CaSb2O6 (10-12) [P-31m]/C (100) [Fd-3m] by r2SCAN+rVV10 with HSE06 band edges -> valence-band edge of CaSb2O6 above that of C -1.89 eV, conduction-band edge of CaSb2O6 above that of C -2.39 eV
KZnF3 (100) [Pm-3m]/PbTiO3 (100) [Pm-3m] by r2SCAN+rVV10 with HSE06 band edges -> valence-band edge of KZnF3 above that of PbTiO3 -2.66 eV, conduction-band edge of KZnF3 above that of PbTiO3 1.01 eV
Ba2ZrO4 (001) [I4/mmm]/Tl2PtCl6 (100) [Fm-3m] by r2SCAN+rVV10 with HSE06 band edges -> valence-band edge of Ba2ZrO4 above that of Tl2PtCl6 0.862 eV, conduction-band edge of Ba2ZrO4 above that of Tl2PtCl6 2.91 eV
Fm-3m Ar(111) on P-3m1 CaCd2Sb2(0001) by r2SCAN+rVV10 with HSE06 band edges -> valence-band edge of Ar above that of CaCd2Sb2 -7.17 eV, conduction-band edge of Ar above that of CaCd2Sb2 2.67 eV
MgAl2C2 (0001) [P-3m1]/BaTiO3 (100) [P4mm] by r2SCAN+rVV10 with HSE06 band edges -> valence-band edge of MgAl2C2 above that of BaTiO3 2.83 eV, conduction-band edge of MgAl2C2 above that of BaTiO3 2.07 eV
Fd-3m Si(110) on P-4m2 Ga2AsP(100) [zincblende (110)] by r2SCAN+rVV10 with HSE06 band edges (remark: not checked against measurements) -> valence-band edge of Si above that of Ga2AsP -0.07 eV, conduction-band edge of Si above that of Ga2AsP -0.71 eV
Cmc21 Zn2PN3(100) on P63mc ZnO(10-10) by r2SCAN+rVV10 with HSE06 band edges -> valence-band edge of Zn2PN3 above that of ZnO 0.690 eV, conduction-band edge of Zn2PN3 above that of ZnO 2.38 eV
Sb2Te3 (0001) [R-3m]/InP (111)B [F-43m] by r2SCAN+rVV10 with HSE06 band edges -> valence-band edge of Sb2Te3 above that of InP -0.0583 eV, conduction-band edge of Sb2Te3 above that of InP -1.23 eV
CaO2 (001) [I4/mmm]/MgF2 (100) [P42/mnm] by r2SCAN+rVV10 with HSE06 band edges -> valence-band edge of CaO2 above that of MgF2 5.13 eV
BaNb2O6 (010) [C2221]/K2SO4 (010) [Pnma] by r2SCAN+rVV10 with HSE06 band edges -> valence-band edge of BaNb2O6 above that of K2SO4 0.15 eV, conduction-band edge of BaNb2O6 above that of K2SO4 -3.09 eV
TaRuSb (110) [F-43m]/CdSe (110) [F-43m] by r2SCAN+rVV10 with HSE06 band edges -> valence-band edge of TaRuSb above that of CdSe 1.46 eV, conduction-band edge of TaRuSb above that of CdSe 1.32 eV
R-3 CaSnF6(01-12) on Cmcm Ta3N5(001) by r2SCAN+rVV10 with HSE06 band edges -> valence-band edge of CaSnF6 above that of Ta3N5 -6.45 eV, conduction-band edge of CaSnF6 above that of Ta3N5 -0.712 eV
R3m KNO3(11-20) on P4/nmm SmSF(001) by r2SCAN+rVV10 with HSE06 band edges (remark: 4f levels left out) -> valence-band edge of KNO3 above that of SmSF -2.06 eV, conduction-band edge of KNO3 above that of SmSF 0.95 eV
CuScO2 (11-20) [P63/mmc]/BaSb2O6 (10-12) [P-31m] by r2SCAN+rVV10 with HSE06 band edges -> valence-band edge of CuScO2 above that of BaSb2O6 3.20 eV, conduction-band edge of CuScO2 above that of BaSb2O6 1.99 eV
Lu2O3 (100) [Ia-3]/AgTaF6 (001) [P42/mcm] by r2SCAN+rVV10 with HSE06 band edges -> valence-band edge of Lu2O3 above that of AgTaF6 1.37 eV, conduction-band edge of Lu2O3 above that of AgTaF6 1.89 eV
ZnCN2 (100) [I-42d]/KN3 (112) [I4/mcm] by r2SCAN+rVV10 with HSE06 band edges -> valence-band edge of ZnCN2 above that of KN3 0.05 eV, conduction-band edge of ZnCN2 above that of KN3 -0.55 eV